First-principles data

PBEsol predicts that In2BrI (Amm2) has a cell volume V of 258.8 Å³, a number of atoms in the cell of 8 and a volume per atom of 32.35 Å³.
r²SCAN gives BaCoN (No. 63) a unit cell volume of 257.5 Å³ and a number of atoms in the cell of 12.
PET-OMAD-S (machine-learned potential) predicts that AgBr (Cmcm) has a unit-cell volume of 174.8 Å³ and a number of atoms in the cell of 8.
PET-MAD-S 1.6 (machine-learned potential) gives CsCl-type strontium monotelluride (No. 221) a volume of the unit cell (Z = 1) of 67.50 Å³.